* Cu₃AsTe₄ (space group I4̄2m, No. 121): r2SCAN+rVV10 bulk modulus K 60 GPa
* Sr₂YCu₂MnO₇ (space group Ima2, No. 46): r2SCAN+U E_f -2.4 eV atom⁻¹